Computed values

DFT-PBEsol predicts that cubic Mo6PtRh [Pm-3] (remark: doubtful) has a density of states within about 0.2 eV of the Fermi energy of 1.114 states/eV per atom.

r²SCAN+rVV10 gives a P4/mbm Nb3Si2(100)/P2/c MgWO4(010) junction (remark: this method failed a lab check: work of separation) an interfacial work of separation of 1.61 J m⁻².

PET-OMAD-S (machine-learned potential) gives monoclinic Nb2AsP [Pc] a K_0 of 167 GPa.

PET-OMat-S (machine-learned potential) predicts that trigonal MnHgSeTe [P3m1] (remark: not the ground state) has a K_0 of 38 GPa.

hybrid DFT (HSE06) gives monoclinic CsLiCeTe3 [P21/m] a theoretical band gap of 1.30 eV.

hybrid DFT (HSE06) predicts that a N-on-Si antisite (NSi) in orthorhombic BaSi6ON8 [Imm2] (Wyckoff position 8e at (0.2, 0.34, 0.97)) (remark: further charges may be stable) has a (2−/3−) charge transition level above the VBM of 3.93 eV and a (2−/3−) charge transition level below the CBM of 1.70 eV.

AFQMC on cohesion (with the RPA's size correction) predicts that orthorhombic KGe2N3 [Cmc21] has an atomisation energy per atom calculated with AFQMC of 4.19 eV atom⁻¹ and a relative correlation contribution to the cohesive energy of 52 %.

DFT (r2SCAN) predicts that monoclinic Cs3Sn2(SO4)2Cl3 [C2/m] has a tin electric field gradient (V_zz) of -18.5 ×10²¹ V/m², an EFG asymmetry parameter η at the Sn site of 0.17, a sulfur electric field gradient (V_zz) of -3.01 ×10²¹ V/m², an EFG asymmetry parameter η at the S site of 0.69, a magnitude of the S quadrupole coupling constant of 5.06 MHz and a highest S NQR frequency of 2.72 MHz.

DFT (r2SCAN) predicts that orthorhombic La3Rh [Cmcm] (remark: metallic, and in good metals electrons carry most of the heat) has a B/G ratio of 1.93, a longitudinal sound velocity of 2.64 km/s, a shear sound velocity of 1.46 km/s, an average sound speed v_avg of 1.63 km/s, a Debye temperature of 153 K and a minimum lattice thermal conductivity of 0.31 W m-1 K-1.

HSE06 with spin–orbit coupling gives tetragonal Sr4As2O [I4/mmm] a Seebeck coefficient α at 900 K without doping of -503 uV/K.

DFT (r2SCAN) gives P at the O position (PO) (next to 4 La) in lanthanum zirconate pyrochlore (1/28 substitution) a total spin magnetic moment of the cell of 1 Bohr magnetons and a largest atomic spin magnetic moment of 0.334 Bohr magnetons.

r²SCAN+rVV10 predicts that monoclinic BGGS [C2/c] has a m*_DOS (electrons) of 0.97 m_e, an effective DOS N_c (T = 300 K) of 2.4e+19 per cm³, a CB1–CB2 separation of 0.28 eV, a hole effective mass m_h* of 1.2 m_e, an effective hole mass for density of states calculations of 1.4 m_e and a N_v at 300 K of 3.9e+19 per cm³.